First-principles data

formula & space group & theory & absolute ratio of negative- to positive-Grüneisen mode contributions to thermal expansion at 300 K, calculated with r²SCAN [%] & orientationally averaged coefficient of linear thermal expansion αL at 300 K from fully quasiharmonic r²SCAN calculations [10⁻⁶/K] \\
\hline
cubic Ba₄Au₃Si₂₀ & Pm3̄n & r2SCAN & 0.00 & 9.3 \\
monoclinic YTa₃N₆ & P2₁/m & r2SCAN & 0.00 & 8.9 \\